{"compound": "rhombohedral YZnAsS", "space_group": "R-3m, #166", "method": "DFT (r2SCAN)", "computed VBM–CBM gap [eV]": 0.54}
{"compound": "LiSrC3O3N3", "space_group": "C2/c", "method": "DFT (r2SCAN)", "computed VBM–CBM gap [eV]": 4.73}
{"compound": "chalcopyrite zinc tin diphosphide", "system": "+2.4% (100) biaxial strain, out-of-plane dimension fixed", "experiment": "ZnSnP2 (chalcopyrite, I-42d): band gap = 1.45 eV (300 K, direct, undoped)", "method": "SCAN+rVV10", "computed VBM–CBM gap [eV]": 0.77}
{"compound": "trigonal MgPb2SSe2", "space_group": "P3m1, #156", "system": "(11-20) face, film thickness 10.2 Å", "method": "sX-LDA", "computed VBM–CBM gap [eV]": 1.64}
{"compound": "tetragonal Pt2FeAl", "space_group": "P4/mmm, #123", "method": "DFT (r2SCAN)", "computed VBM–CBM gap [eV]": 0.00}
{"compound": "LiNbO3-type zinc metagermanate", "system": "4.5 GPa", "method": "hybrid DFT (HSE06)", "computed VBM–CBM gap [eV]": 3.94}
{"compound": "monoclinic BeHg3Te3S", "space_group": "Pm, #6", "method": "hybrid DFT (HSE06)", "computed VBM–CBM gap [eV]": 0.36}
{"compound": "trigonal NiAl2ZrN4", "space_group": "P3m1, #156", "method": "DFT (r2SCAN)", "computed VBM–CBM gap [eV]": 0.00}
{"compound": "rhombohedral La2ZnPtO6", "space_group": "R-3, #148", "method": "hybrid DFT (HSE06)", "computed VBM–CBM gap [eV]": 3.45}
{"compound": "NaY3Se4", "space_group": "R-3m", "method": "hybrid DFT (HSE06)", "computed VBM–CBM gap [eV]": 0.00}
{"compound": "orthorhombic YAuCuIn", "space_group": "Imm2, #44", "method": "DFT (LDA)", "computed VBM–CBM gap [eV]": 0.00}
{"compound": "orthorhombic Sr2Y2CuAgSeSTe4", "space_group": "Amm2, #38", "system": "periodic 1/1 multilayer", "method": "vdW-DF", "computed VBM–CBM gap [eV]": 0.88}
{"compound": "cubic YScRhZn", "space_group": "F-43m, #216", "method": "DFT (r2SCAN)", "computed VBM–CBM gap [eV]": 0.00}
{"compound": "GdOCl", "space_group": "P4/nmm", "method": "DFT (PBEsol)", "computed VBM–CBM gap [eV]": 3.06}
{"compound": "orthorhombic LiTlCo2F8", "space_group": "Cmmm, #65", "method": "hybrid DFT (HSE06)", "computed VBM–CBM gap [eV]": 2.36}
{"compound": "tetragonal RuRh3", "space_group": "I4/mmm, #139", "system": "(100) face, film thickness 7.5 Å", "method": "r2SCAN+rVV10", "computed VBM–CBM gap [eV]": 0.00}
{"compound": "Ag5Au2", "space_group": "C2/m", "method": "hybrid DFT (HSE06)", "computed VBM–CBM gap [eV]": 0.00}
{"compound": "AmZn3As3", "space_group": "P63/mmc", "method": "hybrid DFT (HSE06)", "computed VBM–CBM gap [eV]": 0.00}
{"compound": "orthorhombic Li3Lu2ScPt3Sn3", "space_group": "Imm2, #44", "system": "in the Li3Lu2ScPt3Ge3 lattice", "method": "hybrid DFT (HSE06)", "computed VBM–CBM gap [eV]": 1.33}
{"compound": "triclinic YNiCoO4", "space_group": "P-1, #2", "method": "r2SCAN+U", "computed VBM–CBM gap [eV]": 0.88}
{"compound": "tetragonal Ru2Zn2Ge", "space_group": "P4/mbm, #127", "method": "DFT (r2SCAN)", "computed VBM–CBM gap [eV]": 0.00}
{"compound": "rhombohedral La4Ga3", "space_group": "R-3, #148", "method": "hybrid DFT (HSE06)", "computed VBM–CBM gap [eV]": 0.00}
{"compound": "MgCr2HfS6", "space_group": "R3", "method": "DFT (r2SCAN)", "computed VBM–CBM gap [eV]": 0.99}
{"compound": "cubic Fr2CsSb", "space_group": "Fm-3m, #225", "method": "hybrid DFT (HSE06)", "computed VBM–CBM gap [eV]": 0.91}